First-principles data

## CsOsF₆ (R3̄m), 189Os Mössbauer spectrum
r2SCAN meta-GGA results
Os Mössbauer isomer shift with respect to the ¹⁸⁹Ir source: 0.20 mm/s

## NaAg2OsCl8 (P2/m), 189Os Mössbauer spectrum
r2SCAN+rVV10 results
Os Mössbauer isomer shift with respect to the ¹⁸⁹Ir source: 0.66 mm/s

## OsBr2F2 (Cmmm), 189Os Mössbauer spectrum
r2SCAN+rVV10 results
Os Mössbauer isomer shift with respect to the ¹⁸⁹Ir source: 0.70 mm/s

## LiCa₃OsO₆ (R3̄c), 189Os Mössbauer spectrum
r2SCAN meta-GGA results
Os Mössbauer isomer shift with respect to the ¹⁸⁹Ir source: -0.33 mm/s